Ti<sub>2</sub>Ag in P-3m1 by r2SCAN (remark: the magnetic order is undecided) => magnetic moment 0.00 μB per atom
Ta<sub>3</sub>WCo<sub>8</sub> in R3m, ferromagnetic by r2SCAN => magnetic moment 1.11 μB per atom
Ti4CrGa3 in I4/mmm by r2SCAN => magnetic moment 0.00 μB per atom
Ba<sub>2</sub>SrGe<sub>2</sub> in R3 by r2SCAN (remark: the magnetic order is undecided) => magnetic moment 0.06 μB per atom
ReTeSe in P-1 by r2SCAN => magnetic moment 0.00 μB per atom
CaRhAl in Pnma by r2SCAN => magnetic moment 0.00 μB per atom
MoFeNiPt in I-4m2 by r2SCAN => magnetic moment 0.61 μB per atom